DFT results

triclinic C12H9Cl3INO in P-1
functional: r2SCAN+rVV10
quadrupole coupling size (N): 3.81 MHz
highest NQR line (N): 3.13 MHz
field gradient Vzz (I): 106 ×10²¹ V/m²
field gradient's asymmetry (I): 0.05
quadrupole coupling size (I): 1766 MHz
highest NQR line (I): 530 MHz

monoclinic Sb(SO4)(OH)·H2O in P2_1/c
functional: r2SCAN+rVV10
quadrupole coupling size (S): 6.17 MHz
highest NQR line (S): 3.23 MHz

tetragonal Y2Zr2GaSb in I4mm
functional: r²SCAN
quadrupole coupling size (Ga): 3.60 MHz
highest NQR line (Ga): 1.80 MHz
field gradient Vzz (Sb): 1.60 ×10²¹ V/m²
field gradient's asymmetry (Sb): 0.00
quadrupole coupling size (Sb): 21.0 MHz
highest NQR line (Sb): 6.29 MHz

hexagonal Zr6Ge2B in P-62m
functional: r²SCAN
quadrupole coupling size (B): 0.815 MHz
highest NQR line (B): 0.408 MHz

tetragonal TiMnAu4 in P4/mmm
functional: r²SCAN
quadrupole coupling size (Mn): 1.36 MHz
highest NQR line (Mn): 0.408 MHz

monoclinic GeOSe in C2
functional: r2SCAN+rVV10
quadrupole coupling size (O): 7.29 MHz
highest NQR line (O): 2.10 MHz
field gradient Vzz (Se): -44.1 ×10²¹ V/m²
field gradient's asymmetry (Se): 0.40

tetragonal MnAgAuGa in P-4m2
functional: r²SCAN
quadrupole coupling size (Ga): 7.57 MHz
highest NQR line (Ga): 3.79 MHz

orthorhombic Ba2ScAlTe5 in Cmc2_1
functional: r2SCAN+rVV10
quadrupole coupling size (Al): 4.32 MHz
highest NQR line (Al): 1.23 MHz

orthorhombic LiAl(CN2)2 in Pbcn
functional: r²SCAN
quadrupole coupling size (Al): 0.918 MHz
highest NQR line (Al): 0.252 MHz
field gradient Vzz (C): -4.28 ×10²¹ V/m²
field gradient's asymmetry (C): 0.02

tetragonal MnRhPdIn in I-4m2
functional: r²SCAN
quadrupole coupling size (In): 33.2 MHz
highest NQR line (In): 5.53 MHz

monoclinic Rh3Pd2B2 in C2/m
functional: r²SCAN
quadrupole coupling size (B): 0.479 MHz
highest NQR line (B): 0.254 MHz

hexagonal Sc3Ru3AsP2 in P-62m
functional: r²SCAN
quadrupole coupling size (Ru): 28.6 MHz
highest NQR line (Ru): 8.56 MHz
field gradient Vzz (As): -3.71 ×10²¹ V/m²
field gradient's asymmetry (As): 0.00
quadrupole coupling size (As): 27.9 MHz
highest NQR line (As): 14.0 MHz

orthorhombic SrNiPuS3 in Cmcm
functional: r²SCAN
quadrupole coupling size (Ni): 10.0 MHz
highest NQR line (Ni): 5.32 MHz

rhombohedral Pb2ZnCoO6 in R3
functional: r2SCAN+U
quadrupole coupling size (Co): 102 MHz
highest NQR line (Co): 21.8 MHz

rhombohedral Ni6ZnAl8 in R-3
functional: r²SCAN
quadrupole coupling size (Zn): 25.1 MHz
highest NQR line (Zn): 7.52 MHz

tetragonal Cu2AuGeSe4 in I-42m
functional: r²SCAN
quadrupole coupling size (Ge): 3.85 MHz
highest NQR line (Ge): 0.641 MHz
field gradient Vzz (Se): 25.6 ×10²¹ V/m²
field gradient's asymmetry (Se): 0.35